Computed values

Q: What does r²SCAN give for Ba3Mg7Ag4 (C2/m)?
A: The volume of the conventional unit cell is 769.2 Å³, the number of atoms in the cell is 28 and the volume per atom is 27.47 Å³.

Task: estimate the r²SCAN result for RbKCu2C4 (P-4m2).
Answer: volume of the conventional unit cell 189.0 Å³, number of formula units Z 1 and volume per atom 23.63 Å³

Task: estimate the HSE06 result for tetragonal C2Ge2La2PbSiW4 (I4mm).
Answer: volume of the conventional unit cell 418.0 Å³ and number of atoms in the cell 24

Q: What does HSEsol give for tetragonal Mg4Se3Te (I-42m)?
A: The volume of the conventional unit cell is 440.2 Å³ and the number of formula units Z is 2.

Task: estimate the SevenNet-0 (machine-learned potential) result for CTAS (Al3Ca3O14Si2Ta).
Answer: volume of the conventional unit cell 283.2 Å³ and number of atoms in the cell 23

Task: estimate the TPSS result for cubic CaCl8Sr3 (Pm-3m).
Answer: volume of the conventional unit cell 336.0 Å³ and number of formula units Z 1

Task: estimate the MACE-MPA-0 (machine-learned potential) result for cubic OsV (Pm-3m).
Answer: volume of the conventional unit cell 27.28 Å³ and number of atoms in the cell 2

Task: estimate the HSE06+D3 result for hexagonal tungsten(III) chloride (P-62m).
Answer: volume of the conventional unit cell 189.3 Å³, number of formula units Z 2 and volume per atom 23.66 Å³

Q: What does HSE03 give for HfNbZnIn (P4mm)?
A: The volume of the conventional unit cell (4 atoms) is 74.63 Å³.

Q: What does GGA-PBEsol give for metacinnabar (mercury sulfide)?
A: The volume of the conventional unit cell (Z = 4) is 203.8 Å³.

Task: estimate the GGA-PBE result for trigonal BGaInN3 (P3m1).
Answer: volume of the conventional unit cell 134.0 Å³ and number of formula units Z 2

Q: What does r²SCAN give for Mg6Cd2SeS7 (I4/mmm)?
A: The volume of the conventional unit cell is 601.6 Å³ and the number of formula units Z is 2.